Simulation summary

r²SCAN gives Al4Ba3 (Immm, no. 71) a formation energy from the elements of -0.22 eV/atom.

r²SCAN predicts that SnLaGe (Cmcm, no. 63) has an elastic modulus c44 of 26.6 GPa, an elastic modulus c55 of 54.8 GPa and an elastic modulus c66 of 48.2 GPa.